formula; symmetry; method; cell volume [Å³]; number of formula units Z; volume per atom [Å³]
Tl6SI4; P4/mnc; r²SCAN-L; 865.7; 2; 39.35